{"compound": "CaAuCd", "space_group": "Pnma", "method": "r2SCAN meta-GGA", "computed bandgap energy [eV]": 0.00}